Calculated properties

When hexagonal GaTlSeTe (P$\bar{6}$m2) (-1.5% (0001) biaxial strain) is calculated with r2SCAN+D3(BJ), the atomic volume is 29.7 Å³ per atom.
When rhombohedral TcCsF$_{6}$ (R$\bar{3}$m) (+1.5% (0001) biaxial strain) is calculated with PET-OMat-S (machine-learned potential), the atomic volume is 20.5 Å³ per atom.
We ran r2SCAN+rVV10 on orthorhombic Bi$_{2}$Ba$_{2}$O$_{7}$ (Imma) and found that its atomic volume is 16.2 Å³ per atom.
When monoclinic KSrN$_{3}$H$_{6}$ (P2$_{1}$/c) is calculated with r²SCAN, the atomic volume is 12.0 Å³ per atom.
We ran PBEsol on cubic AlGaPdNi (F$\bar{4}$3m) and found that its atomic volume is 13.0 Å³ per atom.
We ran PBEsol on YAgSSe (Cmm2) and found that its atomic volume is 22.2 Å³ per atom.
We ran PBEsol+D3 on orthorhombic CaSr$_{2}$BaS$_{4}$ (Cmmm) (-1% (001) biaxial strain) and found that its atomic volume is 26.1 Å³ per atom.
When RbK2Na2As4 (C2/m) is calculated with r2SCAN+rVV10, the atomic volume is 29.8 Å³ per atom.
We ran r2SCAN+rVV10 on monoclinic C$_{16}$H$_{17}$N$_{5}$O$_{2}$ (Cc) and found that its atomic volume is 8.9 Å³ per atom.
When In3Ga5Se5S3 (P3m1) (at 0.5 GPa) is calculated with HSE06+D3, the atomic volume is 25.1 Å³ per atom.
When monoclinic Be$_{2}$CuBaF$_{8}$ (C2/m) is calculated with r²SCAN, the atomic volume is 13.3 Å³ per atom.
When tetragonal La$_{2}$MgSiO$_{6}$ (I4/m) (+1.2% (001) biaxial strain) is calculated with PBEsol, the atomic volume is 11.1 Å³ per atom.
When ZrCoPd2 (P4/mmm) is calculated with r²SCAN, the atomic volume is 15.1 Å³ per atom.
We ran PET-MAD-S 1.6+D3(BJ) (machine-learned potential) on CaNbVO6 (Cm) (remark: doubtful: the cells may differ in a second way, such as a distortion that only some of them made, so their differences needn't come from the stated change) and found that its atomic volume is 12.8 Å³ per atom.
When tetragonal ZnZr$_{5}$ (P4/mmm) is calculated with r²SCAN, the atomic volume is 21.8 Å³ per atom.
We ran PBEsol on VHfS4 (I-4) (spins ferromagnetic) and found that its atomic volume is 24.2 Å³ per atom.
We ran r²SCAN on rhombohedral La$_{2}$OSeF$_{2}$ (R$\bar{3}$m) and found that its atomic volume is 18.5 Å³ per atom.
We ran PBEsol on B20 CrGe and found that its atomic volume is 13.0 Å³ per atom.
When orthorhombic Y$_{4}$AsBiSb$_{2}$ (Cmmm) is calculated with OFR2, the atomic volume is 28.0 Å³ per atom.
We ran r²SCAN on tetragonal Co$_{4}$LaNaP$_{4}$ (P4/mmm) and found that its atomic volume is 14.7 Å³ per atom.
When Ti4GeC3 (P63/mmc) is calculated with r²SCAN, the atomic volume is 11.7 Å³ per atom.
When triclinic Sc$_{3}$BSe$_{6}$ (P$\bar{1}$) is calculated with r2SCAN+rVV10, the atomic volume is 22.8 Å³ per atom.
When tetragonal VIrO$_{4}$ (I4$_{1}$md) (spin-unpolarized) is calculated with r2SCAN+U, the atomic volume is 10.3 Å³ per atom.
When rhombohedral Ga$_{4}$Co$_{2}$Mn (R$\bar{3}$m) is calculated with r²SCAN, the atomic volume is 13.3 Å³ per atom.